| crystal | space group | case | functional | remark | result | experiment |
|---|---|---|---|---|---|---|
| ZnAl2S4 | P-42m | - | r2SCAN meta-GGA | - | energy above hull (E_hull) 16 meV atom⁻¹; atomization energy per atom 4.11 eV atom⁻¹; ρ 2.85 g cm⁻³ | ZnAl2S4 (P63mc): density = 2.6 g/cm³ |
| Y6FeSi2S14 | P3 | - | r²SCAN and HSE06 | - | wavenumber ν̃ of the most intense IR line 505 cm-1; maximum IR mode intensity 1877 km/mol; total IR intensity 12000 km/mol; wavenumber of the highest-lying longitudinal polar phonon 578 cm-1 | - |
| orthorhombic Pb₄SSe₃ | Pmmm, orthorhombic | - | HSE06 hybrid DFT | - | theoretical VBM–CBM gap 0.72 eV | - |
| K2Ho2US6 | C2/m | - | r²SCAN+rVV10 | - | me* 24.00 mₑ | - |
| Ca2NiPdIn4 | Amm2 | - | DFT-LDA | doubtful: it includes the strain energy of another functional's geometry | formation energy per atom -0.54 eV atom⁻¹ | - |
| B2 HfRu | - | - | PBEsol with spin–orbit coupling | - | resistivity temperature coefficient α at room temperature 0.37 % per K; 77 K resistivity 0.79 uOhm cm; electrical resistivity ρ at room temperature of a 8 nm wire oriented along the most favourable of the three axes 36 uOhm cm; current-weighted average electron MFP ⟨ℓ⟩ at room temperature 45 nm; transport relaxation time τtr (Drude model, 300 K) 46 fs; electronic contribution to the thermal conductivity at room temperature (Wiedemann–Franz law) 130 W/mK | - |
| Na2MnGeF6 | R3 | - | r²SCAN+U | - | hole effective density of states (Nv) at room temperature 9e+19 per cm³; valence-band separation Ev1 − Ev2 within the VBM spin channel 0.69 eV; energy distance to the opposite-spin VBM 0.92 eV | - |
| monoclinic Rb₅O₂Cl₂ | C2/m, monoclinic | - | r²SCAN+rVV10 | - | Rb–O nearest-neighbor distance 2.69 Å; Rb–Cl nearest-neighbor distance 3.20 Å | - |
| NbAsO4 | Pna21 | - | r²SCAN with spin–orbit coupling | - | band gap Eg including spin-orbit coupling (r2SCAN) 3.24 eV | - |
| tetragonal K₂TeF₂Cl₄ | I4/mmm, tetragonal | - | DFT (PBEsol) | - | volume per atom 25.3 Å^3/atom | - |
| tetragonal AgGaGeSe₄ | I4̄, tetragonal | - | r²SCAN+rVV10 | - | mean phonon frequency ⟨ω⟩ for Ag atoms 79 cm-1; mean phonon frequency ⟨ω⟩ for Ga atoms 177 cm-1; mean phonon frequency ⟨ω⟩ for Ge atoms 198 cm-1; mean phonon frequency ⟨ω⟩ for Se atoms 150 cm-1 | - |
| glassy aluminum silicon boron oxynitride (Si/(Al+Si+B) = 0.28, B/(Al+Si+B) = 0.23, N/(N+O) = 0.25) | - | - | r²SCAN+rVV10 | a learned potential made the glass | mass density 2.694 g cm⁻³; Young modulus 123.408 GPa; mean number of nearest neighbours around a cation 3.935; average bond distance 1.706 Å; formation energy per atom (E_form) -2.455 eV atom⁻¹ | - |
| Sr2ZnO2Cl2 | I4/mmm | - | r2SCAN meta-GGA | - | formation energy per atom -2.56 eV atom⁻¹ | - |
| monoclinic Cu₂ZrTe₃ (copper zirconium telluride) | C2/m, monoclinic | - | HSE06 with spin–orbit coupling | - | electrical conductivity per relaxation time σ/τ of the undoped material at room temperature 0.049 ×10¹⁸ per Ω m s; electrical conductivity per relaxation time σ/τ of the undoped material at 600 K 0.75 ×10¹⁸ per Ω m s; electrical conductivity per relaxation time σ/τ of the undoped material at 900 K 2.3 ×10¹⁸ per Ω m s | - |
| hexagonal HfOsGe (hafnium osmium germanide) | P6̄2m, hexagonal | 189Os nuclear gamma resonance (NGR) spectrum | r2SCAN meta-GGA | - | Os Mössbauer isomer shift with respect to the ¹⁸⁹Ir source 0.36 mm/s | - |
| monoclinic Ag₂MgF₈ (silver magnesium fluoride) | P2₁/c, monoclinic | evaluated at temperature T = 300 K | r2SCAN meta-GGA | - | cubic anharmonicity of the forces at classical thermal amplitudes as a percentage of the harmonic term 19; percentage contribution of four-phonon processes to the scattering of heat-carrying phonons 16; percentage of κ_lat carried by phonon coherences 16 | - |